Calculated properties

Crystal  Symmetry  Method  Result
GaAl3PAs3  No. 25  PBEsol  cell volume V 177.7 Å³; number of formula units Z 1; volume per atom 22.21 Å³
Cu5Ni6Ru  No. 71  SevenNet-l3i5 (machine-learned potential)  volume of the unit cell 272.9 Å³; number of atoms in the cell 24; volume per atom 11.37 Å³
V2HfBaO8  No. 164  PBEsol+U  volume of the unit cell (Z = 1) 196.7 Å³
Si5C  No. 187  PET-OMAD-S (machine-learned potential)  volume of the unit cell (Z = 2) 197.9 Å³
VMoS3Te  No. 156  r2SCAN+D3(BJ)  unit cell volume (6 atoms) 116.4 Å³
Ca2SrF6  No. 164  r2SCAN+rVV10  cell volume V 127.2 Å³; number of atoms in the cell 9
Mo2Nb2Se6TeS  No. 156  PBE+D3(BJ)  unit cell volume (12 atoms) 246.6 Å³
TcNb  No. 221  PBE  unit cell volume (2 atoms) 32.32 Å³
NbI4 (niobium tetraiodide)  No. 36  r2SCAN+D4  cell volume V (Z = 8) 1504 Å³
CrZnF6  No. 148  r²SCAN  volume of the conventional unit cell (hexagonal axes) 286.6 Å³; number of atoms in the cell 24
Sc2LaSbO6  No. 155  PBE  volume of the conventional unit cell (hexagonal axes) 400.9 Å³; number of atoms in the cell 30; volume per atom 13.36 Å³
Mo4HfZrN6  No. 164  PBEsol  cell volume 124.7 Å³; number of formula units Z 1; volume per atom 10.39 Å³